Simulation summary

[HSEsol] GaDy4SbS9 (Aea2, no. 41): cell volume V = 2533 Å³, number of formula units Z = 8
[MACE-MPA-0 (machine-learned potential)] Sn4Sr2PbBaO12 (I4/mmm, no. 139): volume of the conventional unit cell = 562.5 Å³, number of atoms in the cell = 40
[r2SCAN+rVV10] RbSbO3 (R-3, no. 148): unit cell volume (hexagonal axes, Z = 6) = 489.9 Å³
[PBEsol+D3(BJ)] CsKLi4AsP (Pmm2): unit cell volume = 178.7 Å³, number of atoms in the cell = 8, volume per atom = 22.34 Å³
[BEEF-vdW] strontium magnesium copper arsenide (Sr3Mg2Cu2As4) (P-3m1, no. 164): unit cell volume (Z = 1) = 267.5 Å³
[GGA-PBE] NaIn intermetallic (R-3m, no. 166): volume of the unit cell (hexagonal axes) = 167.2 Å³, number of atoms in the cell = 6
[r2SCAN+rVV10] In2CuAsS2 (Cm, no. 8): conventional cell volume = 279.7 Å³, number of formula units Z = 2
[r2SCAN+U] CuSiO3 (Pnma, no. 62): cell volume V = 206.4 Å³, number of atoms in the cell = 20
[r²SCAN] indium gallium aluminum arsenide (In3GaAl8As12) (Cm, no. 8): unit cell volume = 1157 Å³, number of formula units Z = 2
[r2SCAN+rVV10] magnesium zinc selenide (MgZn3Se4) (I-42m, no. 121): volume of the unit cell = 373.0 Å³, number of formula units Z = 2
[SevenNet-0 (machine-learned potential)] La4Ir4NiPd intermetallic (C2/m, no. 12): cell volume = 442.3 Å³, number of atoms in the cell = 20, volume per atom = 22.11 Å³
[GGA-PBE] titanium niobium carbide (TiNbC2) (P4/mmm, no. 123): unit cell volume (Z = 1) = 43.43 Å³
[r2SCAN+rVV10] UReO6 (R-3): volume of the conventional unit cell (hexagonal axes) = 336.0 Å³, number of atoms in the cell = 24, volume per atom = 14.00 Å³
[r²SCAN] Ag8SnSe6 (Pmn21): unit cell volume (Z = 2) = 696.9 Å³
[r2SCAN+rVV10] Sc2Te3 (P-31c): unit cell volume = 599.0 Å³, number of formula units Z = 4
[PET-OMAD-S+D3(BJ) (machine-learned potential)] MgSiS3 (Cc, no. 9): unit cell volume (Z = 4) = 416.2 Å³
[PET-OMat-S (machine-learned potential)] MoTa2Se4 (C2/m): unit-cell volume = 273.2 Å³, number of atoms in the cell = 14
[rev-vdW-DF2] WNbSe3Te (P3m1, no. 156): unit cell volume (Z = 1) = 134.0 Å³
[r2SCAN+rVV10] Sr2Sb2O2Se3 (C2/c, no. 15): unit cell volume (Z = 4) = 855.0 Å³, volume per atom = 23.75 Å³
[LDA] Ti (Fm-3m, no. 225): unit-cell volume (4 atoms) = 64.16 Å³
[LDA] rock-salt SnSb (Fm-3m, no. 225): unit-cell volume (Z = 4) = 220.5 Å³
[HSE] WCo2Ni (P4/mmm): unit cell volume (4 atoms) = 44.83 Å³
[r²SCAN] sodium neptunium oxide (Na3NpO4) (Fmmm, no. 69): cell volume V = 840.0 Å³, number of atoms in the cell = 64
[r²SCAN] strontium indium oxide (Sr2In2O5) (C2/m, no. 12): conventional cell volume (Z = 2) = 266.5 Å³